Crystal, Symmetry, Case, Functional, Result
Fe₃In₄, "C2/m, No. 12", 16 GPa, PBEsol+DMFT, largest lasting moment of a d shell in the paramagnet 1.246 μB; largest instantaneous moment of a d shell 2.051 μB; mass enhancement of the quasiparticles 2.901
zinc-blende BeS, "F4̄3m, No. 216", -, DD-r2SCANH, calculated smallest direct gap 7.519 eV